Computed values

Calculations on monoclinic Ni4CuSn [No. 12] with PBEsol yield a formation energy of -0.10 eV/atom.
With r²SCAN, we obtain for orthorhombic ScFe6Al6 [No. 71] a formation energy of -0.34 eV/atom.